Simulation summary

With r²SCAN+U, we obtain for Na$_{2}$Ni(CO$_{3}$)(PO$_{4}$) (space group No. 1) an occupation n_3d per Ni atom of 8.1, a barycentre of the filled part of the Ni 3d band referenced to the Fermi energy of -3.30 eV, an occupation n_2p per C atom of 1.4, a barycentre of the filled part of the C 2p band referenced to the Fermi energy of -6.51 eV, an occupation n_3p per P atom of 1.0 and a barycentre of the filled part of the P 3p band referenced to the Fermi energy of -5.34 eV.

With r2SCAN, we obtain for CsCuSc2S4 (space group Cmcm) an electron effective mass m$_{n}$* (density of states) of 1.7 mₑ, a N$_{C}$ (300 K) of 5.7e+19 per cm³, a gap to the next-higher conduction band of 0.00 eV, a hole eff. mass of 1.7 mₑ, a density-of-states mass m$_{d}$* for holes of 3.1 mₑ and a valence-band effective DOS at 300 K of 1.3e+20 per cm³.

With r2SCAN, we obtain for V2Te2O9 (space group Fdd2) a mean atoms-in-molecules (AIM) charge on V of 2.32 e, a mean atoms-in-molecules (AIM) charge on Te of 2.50 e and a mean atoms-in-molecules (AIM) charge on O of -1.07 e.

With r²SCAN+U, we obtain for the nickel manganese tin oxide NiMn$_{2}$SnO$_{6}$ (space group No. 1) a saturation magnetisation μ_0M_s of 0.65 T.

Calculations on a (0001) slab of rhombohedral CuTi$_{2}$S$_{4}$ (top layer a half-occupied layer of Ti, then Cu and 4 S) with r2SCAN yield a displacement of surface titanium atoms away from the middle of the slab of -0.53 Å.

With r2SCAN, we obtain for Mg3Ta2O8 (space group Cmce) a mean atoms-in-molecules (AIM) charge on Mg of 1.77 e, a mean atoms-in-molecules (AIM) charge on Ta of 2.83 e and a mean atoms-in-molecules (AIM) charge on O of -1.37 e.

With r2SCAN, we obtain for V2CrMn5B2 (space group P4/mbm) a net magnetic moment μ of 0.6 Bohr magnetons per atom.

Calculations on cubic perovskite SrVO$_{3}$ (double counting: following, bands: pbesol, kelvin: 600) with PBEsol+DMFT at 600 K yield a magnetic-ion share of the DMFT DOS at the gap edge where that share is smaller (0 if gapless or if a wide band sets the gap) of 0.00 % and a quasiparticle renormalization factor Z (DMFT) of 0.61.

Calculations on CoPtGeSi (space group No. 26) with r2SCAN yield a unit-cell parameter a of 3.449 Å, a lattice parameter b of 6.065 Å, a c of 5.325 Å, a ρ of 10.58 g/cm3 and an average nearest-neighbour interatomic distance of 2.307 Å.

Calculations on the lanthanum bismuth iron oxide LaBiFe$_{2}$O$_{6}$ (space group No. 155) with PBEsol+SOC yield a net magnetic moment μ of 0.7 Bohr magnetons per atom.

Calculations on the gallium iridium oxide Ga$_{2}$IrO$_{6}$ (space group No. 58) with r2SCAN yield an E$_{hull}$ of 118 meV per atom, an E$_{coh}$ of 4.68 eV/atom, a ρ of 7.36 g/cm3 and a ΔE$_{f}$ with SOC of -1.380 eV/atom.

With r2SCAN, we obtain for the Cu-Ag compound CuAg$_{8}$ (space group No. 139) a C11 of 154 GPa, a C12 of 69.4 GPa, a C13 of 98.5 GPa, a C33 of 126 GPa, a C44 of 48.5 GPa and a C66 of 21.7 GPa.

Calculations on the rubidium europium fluoride RbEu$_{2}$F$_{8}$ (space group No. 12) with r2SCAN yield a net magnetic moment μ of 0.0 Bohr magnetons per atom.

With r2SCAN, we obtain for the thulium iron silicide Tm$_{2}$Fe$_{3}$Si$_{5}$ (space group No. 128) a Tm-5d N(E$_{F}$) per eV per Tm atom of 0.25, a Fe-3d N(E$_{F}$) per eV per Fe atom of 0.58 and a Si-3p N(E$_{F}$) per eV per Si atom of 0.10.

With r²SCAN+U, we obtain for MgSc2V2O8 (space group C2) a mean atoms-in-molecules (AIM) charge on Mg of 1.75 e, a mean atoms-in-molecules (AIM) charge on Sc of 2.11 e, a mean atoms-in-molecules (AIM) charge on V of 2.19 e and a mean atoms-in-molecules (AIM) charge on O of -1.29 e.

With r2SCAN, we obtain for Sc$_{3}$RuGaAl$_{2}$Ge$_{2}$ (space group No. 38) a shortest Ru–Al bond length of 2.55 Å, a shortest Al–Ge bond length of 2.60 Å, a shortest Ru–Ga bond length of 2.60 Å and a shortest Sc–Ru bond length of 2.76 Å.

Calculations on iseite (Mn$_{2}$Mo$_{3}$O$_{8}$) with r²SCAN+U and HSE06 yield a maximum e$_{33}$ over all directions of 0.31 C/m2, a largest longitudinal piezoelectric modulus d of 2.3 pC/N, a highest shear-mode piezoelectric charge coefficient of 5.3 pC/N, a magnitude of d$_{h}$ of 1.3 pC/N, a maximum longitudinal g coefficient of 20.2 mV m/N and a square of the maximum thickness-mode electromechanical coupling factor of 0.4 %.

With LDA, we obtain for MgAg2SiS4 (space group I-4) a formation energy per atom of -0.7 eV/atom.

With r2SCAN, we obtain for Mg$_{3}$PN (space group No. 167) an E$_{hull}$ of 0.0 meV per atom, an E$_{coh}$ of 3.55 eV/atom and a ρ of 2.72 g/cm3.

With dielectric-dependent PBE0, we obtain for Nd$_{0.6}$Sc$_{0.4}$O$_{1.29}$N$_{0.14}$/1L WSe$_{2}$ (remark: a learned potential made the glass; this method failed its lab check; 4f levels left out) a theoretical E$_{g}$ (insulator) of 4.192 eV.

Calculations on Mn$_{2}$SiB$_{2}$ (space group No. 65) with r2SCAN yield an ω$_{p}$ of 2.59 eV, a r.m.s. Fermi speed of 3.80 ×10⁵ m/s, a resistivity–mean free path product (ρλ) of 29.4 ×10⁻¹⁶ Ω m², a minimum unscreened plasma frequency of 2.53 eV, a maximum plasma frequency of 2.64 eV and a ρλ product along the best axis of 27.7 ×10⁻¹⁶ Ω m².

Calculations on TaMoN on AlP(001) with r2SCAN yield an interface energy of 0.46 J/m².

Calculations on the (010) surface of CdAsP (space group I212121) with r²SCAN+rVV10 (remark: may be polar) yield a γ$_{surf}$ of 0.8 J/m².

With r²SCAN+U+rVV10, we obtain for Cl2H2Mn (space group No. 12) a zz component of the Mn electric-field-gradient tensor in its principal axis system of 0.78 ×10²¹ V/m², a η$_{Q}$(Mn) of 0.03, a magnitude of e²qQ/h at the Mn site of 6.21 MHz, a highest-frequency Mn NQR line of 1.86 MHz, a zz component of the H electric-field-gradient tensor in its principal axis system of 3.26 ×10²¹ V/m² and a η$_{Q}$(H) of 0.00.